DFT results

## Sc2MnC2 (space group #12)
r2SCAN meta-GGA results
d ln M/d ln V: 1.45
B: 116 GPa